crystal, space group, theory, result
Zr₄FeCoAs₂, "Pm, #6", r2SCAN, convex hull distance ΔE_hull 99 meV per atom; cohesive energy Ec 5.49 eV per atom; DOS(EF) 0.54 per eV per atom; γ_bare 10.24 mJ/(mol K²); volumetric mass density 7.31 g/cm3
Ta4Nb5W, P4/mmm, r2SCAN, convex hull distance ΔE_hull 27 meV per atom; cohesive energy Ec 7.20 eV per atom; DOS(EF) 1.24 per eV per atom; γ_bare 29.3 mJ/(mol K²); volumetric mass density 12.81 g/cm3; DFT+SOC formation energy 0.001 eV per atom
Hf3ZnC2, P63/mmc, r2SCAN, convex hull distance ΔE_hull 52 meV per atom; cohesive energy Ec 6.76 eV per atom; DOS(EF) 0.27 per eV per atom; γ_bare 3.78 mJ/(mol K²); volumetric mass density 11.47 g/cm3; DFT+SOC formation energy -0.797 eV per atom
LaPt4Sn12, Im-3, r2SCAN, convex hull distance ΔE_hull 8 meV per atom; cohesive energy Ec 4.32 eV per atom; DOS(EF) 0.51 per eV per atom; γ_bare 20.2 mJ/(mol K²); volumetric mass density 9.21 g/cm3; DFT+SOC formation energy -0.442 eV per atom